DFT results

Compound  Space group  System  Theory  Remark  Result
cubic FeCuGa2  No. 225  (110) face, slab: large  RPBE  -  RPBE-calculated hydrogen adsorption energy ΔE_H* 0.13 eV; RPBE-calculated sulfur adsorption energy ΔE_S* -0.94 eV; hydrogen adsorption energy minus sulfur adsorption energy calculated with the RPBE functional 1.07 eV
Y5Ge3 contact to AlGaAs2 (001)  -  -  r2SCAN  -  interfacial energy -0.78 J m⁻²
orthorhombic Sn2IF3  No. 63  holes in the valence band  r2SCAN+SOC  -  maximum PF/τ at room temperature 12 ×10¹⁰ W/(m K² s); maximum PF/τ at 600 K 28 ×10¹⁰ W/(m K² s); maximum PF/τ at 900 K 41 ×10¹⁰ W/(m K² s)
orthorhombic Y2(CO3)2(C2O4)·2H2O  No. 63  (010) face, terminated by half a layer of O, with C beneath, from the bulk band edges  HSE06  -  surface ionisation energy 9.27 eV
orthorhombic CsK2CuS2  No. 58  -  r2SCAN+rVV10  -  EFG Vzz (Cs) 5.46 ×10²¹ V/m²; ηQ(Cs) 0.00; unsigned quadrupole coupling constant (QCC) of Cs 0.453 MHz; highest-frequency Cs NQR line 0.097 MHz; EFG Vzz (K) -1.03 ×10²¹ V/m²; ηQ(K) 0.38
monoclinic RbNa9Pt14Cu5Au  No. 12  -  PBEsol  -  net magnetization 0.00 Bohr magnetons per atom
amorphous SiO2/HfO2 gate stack with 75% V–25% Mg oxide dipole layer  -  -  r2SCAN  a learned potential made the glass  ΔVth -0.154 V; added thickness 3.09 Å; formation energy per cation from the crystalline oxide -0.192 eV
orthorhombic hafnium dioxide  No. 29  tungsten-for-hafnium substitution  HSE06  shallow levels aren't counted  maximum stable defect charge q 2 e
rhombohedral potassium metathioborate  No. 167  -  r2SCAN shifted to the HSE06 gap  -  lowest photon energy with direct absorption coefficient α_dir ≥ 1 μm⁻¹ 4.01 eV; calculated absorption threshold measured from the band-gap energy 0.25 eV; lowest photon energy with direct absorption coefficient α_dir ≥ 10 μm⁻¹ 4.30 eV; optical absorption coefficient for vertical transitions at a wavelength of 589 nm 0.00 per μm; photovoltaic efficiency limit of a 0.5 μm film from direct optical transitions 0.1 %
trigonal PdAlPaO6  No. 149  -  r2SCAN  -  EFG Vzz (O) 10.5 ×10²¹ V/m²; ηQ(O) 0.55; unsigned quadrupole coupling constant (QCC) of O 6.49 MHz; highest-frequency O NQR line 1.85 MHz
EuIrIn4  Cmcm  -  r2SCAN  -  magnitude of the spin contribution to the europium magnetic moment in the presence of SOC 6.78 μ_B
rhombohedral scandium(III) oxide  No. 148  -  r2SCAN  -  electron effective mass m* 1.60 m0
ZrCo4Pd  F-43m  -  HSE06  -  calculated band gap 0.00 eV
orthorhombic Fe2Pd3  No. 63  -  r2SCAN  -  magnetisation μ_0M computed with the r²SCAN functional 1.23 T; μ0H_a (r2SCAN, self-consistent) 1.4 T; (BH)max upper limit (r2SCAN, self-consistent) 302 kJ/m³; self-consistent r2SCAN magnetic hardness parameter 0.75
ferrosilite (iron(II) metasilicate)  No. 61  -  r2SCAN+U  -  calculated band gap 2.66 eV
monoclinic Nb2Mo4Al3C3  No. 15  -  r2SCAN  -  Nb 4d orbital occupancy per atom 4.1; normalized first moment of the occupied Nb 4d projected density of states about EF -3.34 eV; Mo 4d orbital occupancy per atom 5.2; normalized first moment of the occupied Mo 4d projected density of states about EF -3.42 eV; Al 3p orbital occupancy per atom 2.1; normalized first moment of the occupied Al 3p projected density of states about EF -3.50 eV